DFT results

a film of monoclinic HZO (001) on α-W (100) was studied in r2SCAN+rVV10 (remark: an idealized interface; this method failed its lab check), where its relaxed-ion inverse interface capacitance equals -0.3 m²/F and its interface contribution to EOT (relaxed ions) equals -0.1 angstrom.
Within r2SCAN+rVV10, a film of calcium zirconate (010) on nickel disilicide (110) (remark: it rests on a soft mode; an idealized interface; this method failed its lab check) is found to have a relaxed-ion inverse interface capacitance of 0.8 m²/F and an interface contribution to EOT (relaxed ions) of 0.3 angstrom.